DFT results

Compound	Symmetry	Functional	Result
RaBe2H6	C2/c, No. 15	DFT (r2SCAN)	formation energy -0.31 eV per atom
Sc2Fe2Si2C	C2/m, No. 12	DFT (r2SCAN)	theoretical band gap 0.00 eV
C14H19NO4	P21, No. 4	r2SCAN+rVV10	field gradient Vzz (N) -6.74 ×10²¹ V/m²; field gradient's asymmetry (N) 0.36; quadrupole coupling size (N) 3.33 MHz; highest NQR line (N) 2.80 MHz
K4RuO4	I4/m, No. 87	DFT (r2SCAN)	Curie Weiss temperature -15 K